LaNiGe2 in R-3m; SG4; volume of the unit cell (hexagonal axes, Z = 3) 227.1 Å³; volume per atom 18.92 Å³
Zn2Ge in Fm-3m; GGA-PBEsol; volume of the unit cell 209.6 Å³; number of formula units Z 4
matlockite (PbClF) in P4/nmm; HSE06 hybrid DFT; volume of the unit cell 124.2 Å³; number of formula units Z 2
trigonal HfMoN in P3m1; GGA-PBEsol; volume of the unit cell (Z = 1) 40.28 Å³
trigonal ordered Sn0.6Ge0.4S2 in P-3m1; DFT-LDA; volume of the unit cell 307.0 Å³; number of atoms in the cell 15
orthorhombic ordered Mg0.5Hg0.25Zn0.25S in Pmn2_1; r2SCAN meta-GGA; volume of the unit cell (16 atoms) 361.9 Å³
rhombohedral ordered AlP0.2Sb0.8 in R3m; PET-OMAD-S (machine-learned potential); volume of the unit cell (hexagonal axes, 30 atoms) 817.0 Å³; volume per atom 27.23 Å³
GdB in Cmcm; r2SCAN meta-GGA; volume of the unit cell (8 atoms) 152.9 Å³
rhombohedral RaCaSe2 in R-3m; r2SCAN+SOC; volume of the unit cell (hexagonal axes) 391.3 Å³; number of formula units Z 3
tetragonal B7NP6 in I-4m2; SevenNet-0 (machine-learned potential); volume of the unit cell 303.4 Å³; number of formula units Z 2; volume per atom 10.83 Å³
tetragonal ZnTl2SiP4 in I-42m; GGA-PBEsol; volume of the unit cell 360.7 Å³; number of atoms in the cell 16
orthorhombic NbTi3Si2Ge2 in Pmmm; GGA-PBEsol; volume of the unit cell (8 atoms) 121.5 Å³